Q: What does r²SCAN give for Sc4Pt2PdNi (#166)?
A: The unit cell volume (hexagonal axes, 24 atoms) is 415.5 Å³.